1. VW (space group Cmmm): RPA@r2SCAN E_f -0.05 eV/atom
2. VCo₃In₂ (space group P4/mmm): r2SCAN E_f 0.04 eV/atom
3. ordered Cd₀.₈Zn₀.₂Te (space group R3m): AM05 E_f -0.32 eV/atom
4. alpha-Tl₂TeO₃: r2SCAN+rVV10 E_f -1.02 eV/atom
5. Ag₄ClF₃ (space group Pmmn): r2SCAN E_f -1.01 eV/atom
6. ScSe₅ (space group P2₁/c): r2SCAN E_f -0.70 eV/atom
7. TaNi4Ga (space group F-43m): r2SCAN E_f -0.23 eV/atom
8. YCd2AsSe2 (space group R3m): r2SCAN+rVV10 E_f -1.08 eV/atom
9. Li₆MgSn₂ (space group Pnnm): r2SCAN E_f -0.37 eV/atom
10. Tl₂ScInS₄ (space group P3̄m1): r2SCAN+rVV10 E_f -1.16 eV/atom
11. Ge(IO3)4 (space group P-1): r2SCAN+rVV10 E_f -0.55 eV/atom
12. Mg₂NiPdGa₄ (space group Amm2): r2SCAN E_f -0.41 eV/atom